Within r²SCAN, Mg₂CoH₅ (magnesium cobalt hydride) (space group I4mm) is found to have an E_above_hull of 12 meV per atom, a cohesive energy of 2.77 eV atom⁻¹ and a mass density of 2.92 g/cm^3. In the lab, Mg2CoH5 (P4/nmm) shows a density of 2.882 g/cm³.

Mn2CrO5 (space group P-1) was studied in r²SCAN, where its E_above_hull equals 34 meV per atom, its cohesive energy equals 5.16 eV atom⁻¹ and its mass density equals 5.10 g/cm^3.

Cs₆AuH₃Br₂ (space group C2/m) was studied in r2SCAN+rVV10, where its E_above_hull equals 50 meV per atom, its cohesive energy equals 2.38 eV atom⁻¹, its mass density equals 4.16 g/cm^3 and its formation enthalpy with spin-orbit coupling equals -0.830 eV atom⁻¹.

Tl3RuCl7 (space group Cm) was studied in r2SCAN+rVV10, where its E_above_hull equals 80 meV per atom, its cohesive energy equals 3.10 eV atom⁻¹, its mass density equals 5.22 g/cm^3 and its formation enthalpy with spin-orbit coupling equals -0.969 eV atom⁻¹.

Cd₂As₂PI (space group C2/c) was studied in r2SCAN+rVV10, where its E_above_hull equals 10 meV per atom, its cohesive energy equals 2.59 eV atom⁻¹, its mass density equals 5.77 g/cm^3 and its formation enthalpy with spin-orbit coupling equals -0.289 eV atom⁻¹.

C₁₁H₁₃N₃O₃ (space group P2₁) was studied in r2SCAN+rVV10, where its E_above_hull equals 243 meV per atom, its cohesive energy equals 4.81 eV atom⁻¹ and its mass density equals 1.45 g/cm^3.

BiMgTi(PO₄)₃ (space group R3c) was studied in r²SCAN, where its E_above_hull equals 102 meV per atom, its cohesive energy equals 5.41 eV atom⁻¹, its mass density equals 4.22 g/cm^3 and its formation enthalpy with spin-orbit coupling equals -2.442 eV atom⁻¹.

Within r²SCAN, Cs₂Cu₃SnF₁₂ (cesium copper tin fluoride) (space group P2₁/c) is found to have an E_above_hull of 0.0 meV per atom, a cohesive energy of 3.92 eV atom⁻¹, a mass density of 4.52 g/cm^3 and a formation enthalpy with spin-orbit coupling of -2.425 eV atom⁻¹.

LaPtAlO6 (space group P312) was studied in r²SCAN, where its E_above_hull equals 130 meV per atom, its cohesive energy equals 5.47 eV atom⁻¹, its mass density equals 6.50 g/cm^3 and its formation enthalpy with spin-orbit coupling equals -2.127 eV atom⁻¹.

Within r2SCAN+rVV10, Tl₃UNp₂Te₆ (thallium uranium neptunium telluride) (space group C2/m) is found to have an E_above_hull of 0.0 meV per atom, a cohesive energy of 4.12 eV atom⁻¹, a mass density of 8.10 g/cm^3 and a formation enthalpy with spin-orbit coupling of -0.851 eV atom⁻¹.

TlBiHg₂Br₈ (thallium bismuth mercury bromide) (space group P1̄) was studied in r2SCAN+rVV10, where its E_above_hull equals 54 meV per atom, its cohesive energy equals 2.18 eV atom⁻¹, its mass density equals 5.96 g/cm^3 and its formation enthalpy with spin-orbit coupling equals -0.612 eV atom⁻¹.

Li₂BaAs₂ (lithium barium arsenide) (space group I4/mmm) was studied in r²SCAN, where its E_above_hull equals 0.0 meV per atom, its cohesive energy equals 3.22 eV atom⁻¹ and its mass density equals 4.53 g/cm^3.

Within r²SCAN, BaAgPb₂F₈ (barium silver lead fluoride) (space group P1̄) is found to have an E_above_hull of 42 meV per atom, a cohesive energy of 4.10 eV atom⁻¹, a mass density of 6.47 g/cm^3 and a formation enthalpy with spin-orbit coupling of -2.575 eV atom⁻¹.

Within r²SCAN, Ag₂Cr₃SbS₈ (space group R3̄m) is found to have an E_above_hull of 0.0 meV per atom, a cohesive energy of 3.72 eV atom⁻¹, a mass density of 4.53 g/cm^3 and a formation enthalpy with spin-orbit coupling of -0.694 eV atom⁻¹.

Within r²SCAN, K3NbO(AsO4)2 (space group Pnma) is found to have an E_above_hull of 0.0 meV per atom, a cohesive energy of 4.75 eV atom⁻¹ and a mass density of 3.48 g/cm^3.

Na₂Ca₃CeSe₆ (sodium calcium cerium selenide) (space group C2/m) was studied in r2SCAN+rVV10, where its E_above_hull equals 11 meV per atom, its cohesive energy equals 4.44 eV atom⁻¹ and its mass density equals 4.21 g/cm^3.